{"compound": "zincblende beryllium selenide", "space_group": "F4̄3m", "system": "ruthenium on the beryllium site, sublattice concentration 1/27", "method": "r2SCAN+D3(BJ)", "total spin moment per cell [μ_B]": 2, "maximum spin magnetic moment on a single atom [μ_B]": 1.302}